1. ZrTiSn (P4/nmm, no. 129): r²SCAN real part of the dielectric function at 633 nm 3.8, Im(ε) at 633 nm 20
2. Pr2Co2SiC (Immm, no. 71): r²SCAN real part of the dielectric function at 633 nm 1.5, Im(ε) at 633 nm 18
3. Ca2Ag2Au (C2/m, no. 12): r²SCAN real part of the dielectric function at 633 nm -6.8, Im(ε) at 633 nm 12
4. Rh2GaSn (P4/mmm): r²SCAN real part of the dielectric function at 633 nm 1.7, Im(ε) at 633 nm 19
5. Sr2Pd3AgAs4 (P-4m2): r²SCAN real part of the dielectric function at 633 nm -6.6, Im(ε) at 633 nm 7.5
6. YMg6Ag2 (P4/mmm, no. 123): r²SCAN real part of the dielectric function at 633 nm -21, Im(ε) at 633 nm 20
7. Ca3Ni4Sn4 (I-43m, no. 217): r²SCAN real part of the dielectric function at 633 nm -1.0, Im(ε) at 633 nm 15
8. Ca2Rh3Ir3B4 (P2/m, no. 10): r²SCAN real part of the dielectric function at 633 nm 6.8, Im(ε) at 633 nm 15
9. Sr2Sn2N (P21/m, no. 11): r2SCAN+rVV10 real part of the dielectric function at 633 nm 9.7, Im(ε) at 633 nm 11
10. Y2IrZn (Amm2, no. 38): r²SCAN real part of the dielectric function at 633 nm -3.2, Im(ε) at 633 nm 15
11. NiPdCuGa (I-4m2, no. 119): r²SCAN real part of the dielectric function at 633 nm -6.4, Im(ε) at 633 nm 16
12. Ba3Mg3In8 (Immm, no. 71): r²SCAN real part of the dielectric function at 633 nm -4.8, Im(ε) at 633 nm 27
13. PtB (P-3m1): r²SCAN real part of the dielectric function at 633 nm 13, Im(ε) at 633 nm 25
14. HoTl3 (Pm-3m, no. 221): r²SCAN real part of the dielectric function at 633 nm -21, Im(ε) at 633 nm 18
15. Ca2NiRhSi2 (P-4m2): r²SCAN real part of the dielectric function at 633 nm -1.4, Im(ε) at 633 nm 16
16. La3Mg7Ag4 (C2/m, no. 12): r²SCAN real part of the dielectric function at 633 nm -12, Im(ε) at 633 nm 14
17. HfNi2P2 (P-3m1, no. 164): r²SCAN real part of the dielectric function at 633 nm 3.3, Im(ε) at 633 nm 13
18. CaBi2 (Cmcm, no. 63): r2SCAN+rVV10 real part of the dielectric function at 633 nm -5.3, Im(ε) at 633 nm 18
19. LaY2MgAu4 (R-3m, no. 166): r²SCAN real part of the dielectric function at 633 nm -12, Im(ε) at 633 nm 13
20. Zr6O2N (Pnnm, no. 58): r²SCAN real part of the dielectric function at 633 nm 4.6, Im(ε) at 633 nm 18
21. LiRhP (P4/nmm): r²SCAN real part of the dielectric function at 633 nm 7.1, Im(ε) at 633 nm 6.9
22. La2Pd4Al3Si (P-4m2): r²SCAN real part of the dielectric function at 633 nm -6.9, Im(ε) at 633 nm 13
23. NdMg2Cu9 (P63/mmc, no. 194): r²SCAN real part of the dielectric function at 633 nm -14, Im(ε) at 633 nm 9.1
24. Pd8SnP2 (C2/m, no. 12): r²SCAN real part of the dielectric function at 633 nm -4.0, Im(ε) at 633 nm 17
25. LaYAgZn (F-43m, no. 216): r²SCAN real part of the dielectric function at 633 nm -3.1, Im(ε) at 633 nm 12
26. La8GeAs3Te4 (R-3m, no. 166): r2SCAN+rVV10 real part of the dielectric function at 633 nm 6.4, Im(ε) at 633 nm 3.9
27. Cu3SnO4 (I-42m, no. 121): r2SCAN+U real part of the dielectric function at 633 nm 2.0, Im(ε) at 633 nm 2.4
28. TiCoNiIn (F-43m, no. 216): r²SCAN real part of the dielectric function at 633 nm 3.4, Im(ε) at 633 nm 24
29. Fe7Zn (Fm-3m, no. 225): r²SCAN real part of the dielectric function at 633 nm -7.0, Im(ε) at 633 nm 18
30. Y10Ga3Te3 (P-62m): r²SCAN real part of the dielectric function at 633 nm 3.0, Im(ε) at 633 nm 15
31. YMg5Ag2 (Immm): r²SCAN real part of the dielectric function at 633 nm -13, Im(ε) at 633 nm 18
32. CaMg2Au6 (Immm, no. 71): r²SCAN real part of the dielectric function at 633 nm -11, Im(ε) at 633 nm 14